First-principles data

PBE predicts that Pb2SbF7 [C2/c] has a unit cell volume (40 atoms) of 724.4 Å³.
r2SCAN predicts that Au3 Ga1 Sc4 [R-3m] has a unit cell volume (hexagonal axes) of 462.7 Å³ and a number of formula units Z of 3.
r2SCAN predicts that BaO [P63/mmc] has a cell volume of 99.37 Å³, a number of formula units Z of 2 and a volume per atom of 24.84 Å³.
PBE+D3(BJ) predicts that CuInF2Cl2 [P4mm] has a unit cell volume of 101.4 Å³, a number of formula units Z of 1 and a volume per atom of 16.90 Å³.
r2SCAN gives LaCmAu2 [Amm2] a unit cell volume (8 atoms) of 211.4 Å³ and a volume per atom of 26.43 Å³.
r2SCAN gives Ba1 Sr3 [Fm-3m] a unit cell volume (16 atoms) of 927.0 Å³ and a volume per atom of 57.94 Å³.
r2SCAN gives Ag1 Hf1 Zr1 [P4/mmm] a cell volume V (Z = 2) of 125.3 Å³ and a volume per atom of 20.88 Å³.
CHGNet 0.3.0 (machine-learned potential) predicts that beta-CsCl has a volume of the conventional unit cell of 360.8 Å³ and a number of atoms in the cell of 8.
PBEsol predicts that Co2 Ni1 Pt1 Si4 [Pm] has a volume of the unit cell (Z = 1) of 99.07 Å³.
PBE gives Co1 Ge3 Sc2 Tm1 [C2/m] a cell volume V of 518.0 Å³ and a number of formula units Z of 4.
MACE-MPA-0 (machine-learned potential) gives Cd6 Hg1 Te7 [I-4m2] a volume of the unit cell (28 atoms) of 1032 Å³.
r2SCAN+rVV10 gives Ho1 Nb4 Se8 [P6_3/mmc] a unit cell volume (26 atoms) of 591.2 Å³.
PBE predicts that Ca1 Mg1 N2 Zn1 [P2/c] has a volume of the unit cell (20 atoms) of 260.3 Å³ and a volume per atom of 13.02 Å³.
r2SCAN+rVV10 predicts that Bi2CuPaS6 [R3] has a unit cell volume (hexagonal axes, Z = 3) of 753.9 Å³.
r2SCAN+SOC gives In1 Pd2 [C2/m] a volume of the conventional unit cell of 197.8 Å³ and a number of formula units Z of 4.
PBEsol gives As2 K3 Rb1 Zn1 [R3m] a volume of the conventional unit cell (hexagonal axes, 21 atoms) of 767.2 Å³.
PBEsol gives Cs1 Na1 S2 [Imm2] a volume of the unit cell of 284.8 Å³ and a number of formula units Z of 2.
HSE06 gives Cu3 Rh2 [R-3m] a unit cell volume (hexagonal axes, Z = 3) of 191.2 Å³.
r2SCAN+D4 gives Cd2 Se2 Te3 Zn3 [R3m] a conventional cell volume (hexagonal axes) of 849.6 Å³, a number of formula units Z of 3 and a volume per atom of 28.32 Å³.
PBEsol gives Cr1 Mo1 O12 Te1 W1 [P4] a volume of the unit cell of 201.4 Å³, a number of formula units Z of 1 and a volume per atom of 12.59 Å³.
r2SCAN predicts that Ba4 Ge4 Mn1 Zn3 [I-42m] has a unit-cell volume (Z = 2) of 636.7 Å³ and a volume per atom of 26.53 Å³.
AM05 predicts that PbGa2Te4 [Cccm] has a unit-cell volume (Z = 4) of 899.0 Å³ and a volume per atom of 32.11 Å³.
r2SCANh predicts that Dion–Jacobson layered perovskite CsLaTa2O7 has a cell volume (11 atoms) of 172.4 Å³.
PBEsol predicts that As1 B2 Sb1 [P3m1] has a volume of the unit cell of 63.02 Å³ and a number of atoms in the cell of 4.
r2SCAN gives K1 Nb1 O3 [R-3] a volume of the unit cell (hexagonal axes, 30 atoms) of 456.0 Å³.
PET-MAD-S 1.6+D3(BJ) (machine-learned potential) gives Cs1 Hg4 K3 Sb4 [P2/m] a unit-cell volume of 417.0 Å³, a number of formula units Z of 1 and a volume per atom of 34.75 Å³.
PET-MAD-S 1.6 (machine-learned potential) gives rhombohedral AgBiSe2 a unit cell volume (hexagonal axes) of 299.0 Å³ and a number of formula units Z of 3.
r2SCAN gives LuAgW2O8 [C2/m] a unit cell volume (Z = 4) of 594.2 Å³ and a volume per atom of 12.38 Å³.
AM05 predicts that Cs2 S1 Sb2 Te3 [P1] has a unit cell volume (8 atoms) of 364.4 Å³.
SOGGA predicts that B2 O6 Sn1 Ti1 [R-3] has a unit cell volume (hexagonal axes) of 328.9 Å³, a number of atoms in the cell of 30 and a volume per atom of 10.96 Å³.
SCAN gives Cd [P6/mmm] a unit cell volume (3 atoms) of 65.94 Å³ and a volume per atom of 21.98 Å³.
rev-vdW-DF2 gives Hf2 Se6 Ti1 [P-3m1] a cell volume (9 atoms) of 213.4 Å³.